Simulation summary

Calculations on Hf2ZrO3 (space group P-62m, no. 189) with r²SCAN yield a cell volume of 75.24 Å³ and a number of atoms in the cell of 6.
With r2SCAN+rVV10, we obtain for ordered Mg0.25Hg0.25Cd0.5S (space group I-42m, no. 121) a unit-cell volume (16 atoms) of 391.7 Å³ and a volume per atom of 24.48 Å³.
With PBEsol, we obtain for Na4Sb4Se7S (space group R3m) a volume of the conventional unit cell (hexagonal axes) of 1198 Å³ and a number of formula units Z of 3.
With HSE06, we obtain for CaAgAuIn (space group F-43m, no. 216) a unit cell volume (Z = 4) of 346.5 Å³.
With HSE06, we obtain for LiAlAs2O7 (space group C2, no. 5) a unit-cell volume (22 atoms) of 238.0 Å³ and a volume per atom of 10.82 Å³.
With PET-OMAD-S (machine-learned potential), we obtain for HfTa3Si4 (space group Pmmn) a unit cell volume (16 atoms) of 254.3 Å³ and a volume per atom of 15.89 Å³.
With PBEsol, we obtain for AuAg9InSn (space group Pm, no. 6) a unit cell volume of 210.1 Å³ and a number of atoms in the cell of 12.
With SCAN+rVV10, we obtain for CaSn2Se3 (space group P-3m1, no. 164) a unit cell volume (Z = 1) of 162.3 Å³.
Calculations on CaIn2 (space group P63/mmc) with r²SCAN yield a cell volume of 162.7 Å³ and a number of formula units Z of 2.
Calculations on In2GaAlN4 (space group Cm, no. 8) with PBEsol yield a volume of the conventional unit cell of 208.1 Å³, a number of formula units Z of 2 and a volume per atom of 13.01 Å³.
With r²SCAN, we obtain for Nb5Cr (space group Cmmm) a cell volume V (12 atoms) of 203.1 Å³.
With r²SCAN, we obtain for La2CrReN6 (space group Fm-3m, no. 225) a unit-cell volume of 469.6 Å³ and a number of formula units Z of 4.
Calculations on Pd8Bi2Se (space group C2/m, no. 12) with r²SCAN yield a unit cell volume of 380.2 Å³ and a number of atoms in the cell of 22.
With MACE-MPA-0 (machine-learned potential), we obtain for Ag6InSn (space group P-6m2, no. 187) a unit cell volume of 154.0 Å³ and a number of formula units Z of 1.
With r²SCAN, we obtain for FePd6Zn5 (space group C2/m, no. 12) a volume of the conventional unit cell (24 atoms) of 334.2 Å³.
With PET-OMAD-S (machine-learned potential), we obtain for orthorhombic CrB a unit cell volume (8 atoms) of 65.05 Å³.
Calculations on GaO(CH4N2)(CH4PO3N2)(CH5PO3N2)2(OH)2 (space group P1, no. 1) with r2SCAN+rVV10 yield a cell volume of 421.0 Å³, a number of formula units Z of 1 and a volume per atom of 8.770 Å³.
With PBEsol, we obtain for YRu2Si2 (space group Fmmm) a cell volume V (Z = 4) of 325.1 Å³.
With r²SCAN, we obtain for MoO3 (space group P4/nmm, no. 129) a unit-cell volume of 113.5 Å³, a number of atoms in the cell of 8 and a volume per atom of 14.18 Å³.
With r2SCAN+rVV10, we obtain for Ag2HgSiTe4 (space group I-42m, no. 121) a unit-cell volume (Z = 2) of 495.7 Å³ and a volume per atom of 30.98 Å³.
With r2SCAN+rVV10, we obtain for LuIrIn (space group P-62m) a cell volume V of 180.9 Å³ and a number of formula units Z of 3.
Calculations on RbBr (space group R3m, no. 160) with PBEsol yield a conventional cell volume (hexagonal axes, Z = 6) of 480.7 Å³ and a volume per atom of 40.06 Å³.
Calculations on RhTaO4 (space group Cmmm, no. 65) with r²SCAN yield a unit cell volume (Z = 2) of 133.8 Å³ and a volume per atom of 11.15 Å³.
With SevenNet-l3i5 (machine-learned potential), we obtain for Hg2Zn2S3Se (space group P3m1) a volume of the conventional unit cell of 195.7 Å³ and a number of atoms in the cell of 8.